Simulation summary

We ran r2SCAN on Mo<sub>4</sub>N<sub>16</sub>Na<sub>3</sub>Si<sub>4</sub>Ti<sub>3</sub> (No. 156) and found that its unit cell volume is 317.1 Å³ and its number of formula units Z is 1.